Calculated properties

| compound | space group | case | theory | remark | result |
|---|---|---|---|---|---|
| Sc2In2S | R-3m | - | r²SCAN | - | Sc 3d electron count per atom (filled states) 2.0; scandium 3d band centre (filled states only, Fermi level at zero) -2.31 eV; In 5s electron count per atom (filled states) 1.2; indium 5s band centre (filled states only, Fermi level at zero) -5.11 eV; In 5p electron count per atom (filled states) 2.0; indium 5p band centre (filled states only, Fermi level at zero) -2.26 eV |
| Y6Ge3S14 | P3 | mobile holes (h⁺) | r²SCAN with spin–orbit coupling | The undoped crystal's own electrons and holes change the coefficient by 10 μV/K or more up to 10¹⁸ per cm³ at 900 K, and the second set's often at heavier doping and lower temperature too. Those values hang on the gap, and on giving electrons and holes the same relaxation time. r2SCAN usually makes a gap too narrow. HSE06 gives these bands a gap of 1.98 eV; The holes are so heavy that they may hop rather than move in bands, which the calculation assumes | Seebeck coefficient at 600 K and a carrier concentration of 1e+18 cm⁻³ 747 μV/K; Seebeck coefficient at 600 K and a carrier concentration of 1e+19 cm⁻³ 548 μV/K; Seebeck coefficient at 600 K and a carrier concentration of 1e+20 cm⁻³ 348 μV/K; Seebeck coefficient at 600 K and a carrier concentration of 1e+21 cm⁻³ 133 μV/K |
| ZnCoON | P4/nmm | for T = 300 K | r²SCAN | - | lattice thermal conductivity (kL) 19 W/mK; lattice thermal conductivity κl in the absence of isotopic disorder 20 W/mK; lattice thermal conductivity of a polycrystal with 100 nm grains 10 W/mK; lattice thermal diffusivity 7.0 mm²/s; volumetric heat capacity at constant volume 2.78 MJ/(m³ K); heat-capacity-weighted anharmonic linewidth (% of frequency) 2.1 |
| ZrTi2H4 | Fd-3m | Hf_Ti center, 1 of 16 replaced | r²SCAN | doubtful: the k-points may have missed a band edge, or a crossing of bands | calculated gap between the highest occupied and lowest unoccupied levels 0.079 eV |
| C12H8AuN5O3 | C2 | - | GGA-PBEsol | doubtful | conduction-band effective mass 6.27 m0 |
| Bi5Fe2O12 | C2/m | - | HSE | - | magnitude of the largest Fe magnetic moment within atomic spheres 4.00 μB; magnitude of the largest O magnetic moment within atomic spheres 0.20 μB; magnitude of the largest Bi magnetic moment within atomic spheres 0.10 μB |
| α-quartz silicon dioxide | - | nearest-neighbor Mg_Si–F_O pair | HSE | the host may rearrange around F_O–Mg_Si(+2); the host may rearrange around F_O–Mg_Si(+1) | trap level Et − Ev (2+/+) 0.49 eV; trap depth Ec − Et (2+/+) 7.29 eV |
| BiFe(AsO4)2 | I-4m2 | - | r²SCAN+U | - | ΔE to next VB (same spin) 0.93 eV |